Computed values

| crystal | space group | case | theory | remark | result |
|---|---|---|---|---|---|
| monoclinic YLiCsBr$_5$ | C2/c, monoclinic | - | r²SCAN+rVV10 | - | electron effective mass 1.80 m₀ |
| LiTlCdSe3 | Cm | (112) surface | r²SCAN+rVV10 | - | surface energy γ 0.49 J m-2 |
| tetragonal Yb$_2$SrSbBr$_3$ | P4/mmm, tetragonal | - | r²SCAN+rVV10 | - | calculated band gap 0.18 eV |
| hexagonal Hf$_2$S | P6$_3$/mmc, hexagonal | -1.6% uniaxial strain parallel to [1$\bar{1}$00] | DFT (r2SCAN) | doubtful | density of electronic states g(E) within roughly 0.2 eV on either side of the Fermi level 0.439 states/eV per atom |
| Mg2TeS | P3m1 | F on Te's site | hybrid DFT (HSE06) | - | (+/-) thermodynamic transition level above the valence band edge 2.20 eV; (+/-) thermodynamic transition level below the conduction band edge 0.20 eV |
| K2MgZnAu2Se4 | C222 | - | optB88-vdW | - | calculated band gap 1.49 eV |
| orthorhombic PtPd$_2$MgO$_6$ | Cmmm, orthorhombic | V$_\text{Mg}$ | hybrid DFT (HSE06) | - | (0/-) thermodynamic transition level above the valence band edge 0.01 eV; (0/-) thermodynamic transition level below the conduction band edge 0.48 eV; (-/2-) thermodynamic transition level above the valence band edge 0.04 eV; (-/2-) thermodynamic transition level below the conduction band edge 0.44 eV |
| weberite-type Ca$_2$Sb$_2$O$_7$ | - | La$_\text{Ca}$, 4c position, (x, y, z) = (0.25, 0.25, 0.25), growth chemical potentials minimizing the defect's E$_{form}$ | r²SCAN with HSE06 band edges | - | defect formation energy at the valence band maximum (q = +1) -3.16 eV; defect formation energy at the valence band maximum (q = 0) 0.61 eV; defect formation energy at the valence band maximum (q = -1) 4.98 eV |
| KAlSiO4 | I-4 | - | PET-MAD-S 1.6 (machine-learned potential) | - | wavenumber of the lowest-lying optical phonon at the Brillouin zone centre (negative if imaginary) 82.02 cm^-1 |
| monoclinic V$_2$MgO$_6$ | C2/m, monoclinic | - | DFT (r2SCAN) | doubtful: a label or description may not fit the structure that was computed | wavenumber of the lowest-lying optical phonon at the Brillouin zone centre (negative if imaginary) 107.5 cm^-1; average ε$_∞$ 3.886 |
| gamma′-Fe$_4$N | - | (111)-oriented surface, terminated by N over 4 Fe | DFT (r2SCAN) | - | vacuum work function 5.61 eV |
| hexagonal Al$_3$LaGe$_2$ | P6$_3$/mmc, hexagonal | - | DFT (r2SCAN) | - | La 5d electron count per atom (filled states) 2.3; barycentre of the filled part of the La 5d band referenced to the Fermi energy -2.73 eV; La 4f electron count per atom (filled states) 0.2; barycentre of the filled part of the La 4f band referenced to the Fermi energy -1.20 eV; Al 3p electron count per atom (filled states) 1.9; barycentre of the filled part of the Al 3p band referenced to the Fermi energy -4.50 eV |